Computed values

r2SCAN+U predicts that orthorhombic TiV2O6 (Pmn2_1, No. 31) has a mass per unit volume of 4.48 g/cm3 and an E_hull (compound itself excluded from the hull) of 8 meV per atom. DFT (r2SCAN) gives KBiO2 (Cm) a mass per unit volume of 6.50 g/cm3, an E_hull (compound itself excluded from the hull) of 117 meV per atom and a cohesive energy of 3.58 eV/atom. DFT (r2SCAN) predicts that hexagonal KYNi2P2 (P6_3/mmc, No. 194) has a mass per unit volume of 4.41 g/cm3, a cohesive energy of 4.39 eV/atom and a total density of states (TDOS) at EF of 0.512 per eV per atom. DFT (r2SCAN) gives hexagonal Ba2AuPF2 (P6_3/mmc, No. 194) a mass per unit volume of 6.54 g/cm3, an E_hull (compound itself excluded from the hull) of 36 meV per atom and a cohesive energy of 4.68 eV/atom.